First-principles data

At the r2SCAN with HSE06 band edges level, Co on Zr's site in La2Zr2O7 [Fd-3m] (remark: further charges may be stable) shows a unpaired electrons (charge -3) of 2.
According to r2SCAN with HSE06 band edges, Cu-site vanadium in AgCuCdSiS4 [I-4, #82] has a unpaired electrons (charge +2) of 2, a unpaired electrons (charge +1) of 3 and a unpaired electrons (charge 0) of 4.
According to r2SCAN with HSE06 band edges, In on Cd's site in Ba3CdTa2O9 [P-3m1] has a unpaired electrons (charge +1) of 0.00 and a unpaired electrons (charge 0) of 1.
According to r2SCAN with HSE06 band edges, v_Te in LaAgOTe [P4/nmm, #129] has a unpaired electrons (charge +2) of 0.00, a unpaired electrons (charge 0) of 0.00, a unpaired electrons (charge -1) of 1 and a unpaired electrons (charge -2) of 0.00.
According to r2SCAN with HSE06 band edges, N_O in LiScO2 [I4_1/amd, #141] has a unpaired electrons (charge +2) of 1, a unpaired electrons (charge +1) of 2, a unpaired electrons (charge 0) of 1 and a unpaired electrons (charge -1) of 0.00.
According to r2SCAN with HSE06 band edges, v_La in La3AgSiS7 [P6_3, #173] (remark: further charges may be stable) has a unpaired electrons (charge +3) of 0.00, a unpaired electrons (charge +1) of 0.00, a unpaired electrons (charge -2) of 1 and a unpaired electrons (charge -3) of 0.00.
According to r2SCAN with HSE06 band edges, v_Ge in Na2Ge3P3 [C2/m, #12] (lattice site 4i, frac. coords [0.33, 0, 0.24]) (remark: further charges may be stable) has a unpaired electrons (charge +1) of 1, a unpaired electrons (charge 0) of 0.00 and a unpaired electrons (charge -2) of 0.00.
At the r2SCAN with HSE06 band edges level, F_O in Bi7Ta3O18 [P1, #1] (site 1a: 0.32 0.47 0.93) shows a unpaired electrons (charge +1) of 0.00, a unpaired electrons (charge 0) of 1 and a unpaired electrons (charge -1) of 0.00.
At the r2SCAN+rVV10 with HSE06 band edges level, v_N in C12H10CdN2O8 [P2/c, #13] (remark: Its formation energy is below zero at every Fermi level, so either the crystal takes up this defect in bulk, or a competing phase that would limit it isn't listed) shows a unpaired electrons (charge +1) of 0.00, a unpaired electrons (charge 0) of 1 and a unpaired electrons (charge -1) of 0.00.
At the r2SCAN with HSE06 band edges level, Se vacancy in RhSbSe [P213] shows a unpaired electrons (charge +2) of 0.00, a unpaired electrons (charge +1) of 1 and a unpaired electrons (charge 0) of 0.00.
At the r2SCAN with HSE06 band edges level, Re_Al in alpha-Al2O3 shows a unpaired electrons (charge +4) of 0.00, a unpaired electrons (charge +3) of 1, a unpaired electrons (charge +2) of 2, a unpaired electrons (charge +1) of 3, a unpaired electrons (charge 0) of 2 and a unpaired electrons (charge -1) of 1.
At the r2SCAN with HSE06 band edges level, C_O in Sr4Cu2O7 [P2_1/c, #14] (4e site (0.0, 0.51, 0.77)) (remark: further charges may be stable) shows a unpaired electrons (charge +2) of 0.00 and a unpaired electrons (charge +1) of 1.
According to r2SCAN with HSE06 band edges, Y_i in γ-Y2Si2O7 (remark: further charges may be stable) has a unpaired electrons (charge +3) of 0.00, a unpaired electrons (charge +2) of 1, a unpaired electrons (charge +1) of 0.00, a unpaired electrons (charge 0) of 1, a unpaired electrons (charge -2) of 1 and a unpaired electrons (charge -3) of 0.00.
At the r2SCAN+rVV10 with HSE06 band edges level, N_O in BaSn2O2(OH)2 [P2_1/m, #11] (2e site (0.79, 0.25, 0.71)) (remark: further charges may be stable) shows a unpaired electrons (charge 0) of 1 and a unpaired electrons (charge -1) of 0.00.
At the r2SCAN with HSE06 band edges level, H_i in ordered Hf0.75Ti0.25O2 [P-1, #2] shows a unpaired electrons (charge +1) of 0.00, a unpaired electrons (charge 0) of 1 and a unpaired electrons (charge -1) of 0.00.
According to r2SCAN with HSE06 band edges, Ti_Al in BaAl2(P2O7)2 [P-1, #2] has a unpaired electrons (charge +1) of 0.00, a unpaired electrons (charge 0) of 1, a unpaired electrons (charge -1) of 2 and a unpaired electrons (charge -2) of 1.